We ran HSE06 hybrid DFT on the N–P complex (N_C–P_Si) in 3C-SiC (#216) and found that its binding energy (positive if they attract) (N_C(+1) + P_Si(+1) → N_C–P_Si(+2)) is -1.10 eV and its binding energy (positive if they attract) (N_C(+1) + P_Si(+1) + 2 e⁻ → N_C–P_Si(0)) is -0.59 eV.
When SrBaO₂ (#166) is calculated with r2SCAN meta-GGA, the electron Frohlich coupling is 2.79, the electron polaron binding is 154 meV, the electron polaron mass is 0.99 m_e, the hole Frohlich coupling is 5.21, the hole polaron binding is 299 meV and the mean longitudinal polar phonon is 53 meV.
When Al₃Ag₂Y₂ (#12) is calculated with r2SCAN meta-GGA, the states at the Fermi level per eV per atom of its element (Y 4d) is 0.67, the states at the Fermi level per eV per atom of its element (Ag 4d) is 0.057 and the states at the Fermi level per eV per atom of its element (Al 3p) is 0.30.
We ran r2SCAN+DMFT at 600 K on perovskite VHoO₃ (remark: 4f levels left out) and found that its magnetic ions' share of the states at the poorer edge of the gap by DMFT, taken as 0 if there is no gap or a wide band sets it is 83 %.
When the (0 0 1) surface plane of Ga₂Ba₂SiO₇ (#4) (top layer BaO, then GaO) is calculated with r2SCAN meta-GGA, the surface energy is 1.23 J/m2.
When TlGaF6 (R-3) is calculated with GGA-PBEsol, the static dielectric constant is 7.9.
When TlZnCrSe3 (P21/m) is calculated with r2SCAN meta-GGA, the volume is 24.5 Å³/atom.
When Cu₂Tl₂NaF₇ (#139) is calculated with r2SCAN meta-GGA, the volume is 14.8 Å³/atom.
When free holes in Co₂ZnSe₄ (#227) is calculated with r2SCAN + SOC (remark: The undoped crystal's own electrons and holes change the coefficient by 10 μV/K or more up to 10¹⁸ per cm³ at 300 K, up to 10²⁰ at 600 K and up to 10²⁰ at 900 K, and the second set's often at heavier doping and lower temperature too. Those values, of which some even have their sign reversed, hang on the gap, and on giving electrons and holes the same relaxation time. r2SCAN usually makes a gap too narrow. HSE06 gives these bands a gap of 0.91 eV), the Seebeck coefficient at 300 K (doping 1e+18 per cm³) is 541 μV/K, the Seebeck coefficient at 300 K (doping 1e+19 per cm³) is 407 μV/K, the Seebeck coefficient at 300 K (doping 1e+20 per cm³) is 213 μV/K and the Seebeck coefficient at 300 K (doping 1e+21 per cm³) is 56 μV/K.
We ran r2SCAN meta-GGA on half-Heusler TiNiPb (F-43m) and found that its mean Bader charge (Ti) is 1.38 e, its mean Bader charge (Ni) is -0.93 e and its mean Bader charge (Pb) is -0.45 e.
When O₂FeF₆ (#2) is calculated with r2SCAN+rVV10, the field gradient Vzz (Fe) is -2.31 ×10²¹ V/m², the field gradient Vzz (O) is -16.7 ×10²¹ V/m², the field gradient's asymmetry (O) is 0.35, the quadrupole coupling size (O) is 10.4 MHz and the highest NQR line (O) is 3.03 MHz.
When HfGaScO₅ (#2) is calculated with r2SCAN meta-GGA, the volume is 12.8 Å³/atom.
We ran r2SCAN meta-GGA on EuZnAsF (P4/nmm) and found that its energy above hull is 0.0 meV/atom, its cohesive energy is 3.92 eV/atom and its density is 6.95 g/cm³.
When the (001) surface of Au5Zn2Al2 (C2/m) (10.4 Å film) is calculated with r2SCAN+SOC, the density of states within about 0.2 eV of the Fermi level is 0.244 states/eV per atom.
We ran RS-DDH on KSnS3 (P-1) (-1.5% biaxial strain in the (001) plane) and found that its calculated smallest direct gap is 3.082 eV.
We ran r2SCAN meta-GGA on AgPd₁₂Cr₃ (#123) and found that its field gradient Vzz (Ag) is 1.02 ×10²¹ V/m² and its field gradient's asymmetry (Ag) is 0.00.